Hf2ON2 (space group P1, no. 1) by r2SCAN → elastic stiffness constant C45 6.7 GPa, elastic stiffness constant C46 0.3 GPa, elastic stiffness constant C56 0.4 GPa